compound; space group; functional; local spin moment on Gd [μB]
GdPt; Pnma, No. 62; r2SCANh; 7.08